Q: What does r²SCAN+rVV10 give for K₃SbS₄ (I-43m, cubic)?
A: The cell volume V (Z = 2) is 448.3 Å³ and the volume per atom is 28.02 Å³.

Q: What does r2SCAN give for Sn₇C₇Si₂ (P3m1, trigonal)?
A: The cell volume (Z = 1) is 276.0 Å³.

Q: What does MACE-MPA-0 (machine-learned potential) give for In₂Sc₃Ga₂P₇ (I4mm, tetragonal)?
A: The unit-cell volume is 539.1 Å³ and the number of atoms in the cell is 28.

Task: estimate the r2SCAN result for Pd5Cu2Au5 (C2/m).
Answer: unit-cell volume 370.6 Å³, number of formula units Z 2 and volume per atom 15.44 Å³

Q: What does PBE give for SrZrIn₃Sn₃ (P4mm, tetragonal)?
A: The unit-cell volume (8 atoms) is 209.9 Å³ and the volume per atom is 26.23 Å³.

Task: estimate the r²SCAN+rVV10 result for double perovskite La₂FeCoO₆ (R-3, rhombohedral).
Answer: cell volume V (hexagonal axes) 340.8 Å³, number of formula units Z 3 and volume per atom 11.36 Å³

Task: estimate the LAK result for CoPd₃GeSi₃ (Pm, monoclinic).
Answer: volume of the conventional unit cell 118.1 Å³ and number of atoms in the cell 8

Q: What does r2SCAN give for Li₂ZnCdIn₂Se₆ (P1, triclinic)?
A: The unit cell volume is 312.4 Å³ and the number of formula units Z is 1.

Task: estimate the PBEsol result for Ca3MnO4 (C2/m).
Answer: cell volume 204.0 Å³ and number of atoms in the cell 16

Q: What does PBEsol give for Mg₃ZnSTe₃ (R3m, rhombohedral)?
A: The unit cell volume (hexagonal axes, 24 atoms) is 697.1 Å³.

Task: estimate the PBEsol result for VNbCB (P3m1, trigonal).
Answer: unit cell volume (Z = 1) 41.12 Å³

Task: estimate the MACE-MPA-0 (machine-learned potential) result for HgBe₃S₂Se₂ (Pmm2, orthorhombic).
Answer: unit cell volume 149.4 Å³ and number of atoms in the cell 8